First-principles data

In$_2$AgLiTe$_4$ in I$\bar{4}$ by r2SCAN => computed band-gap energy 1.3 eV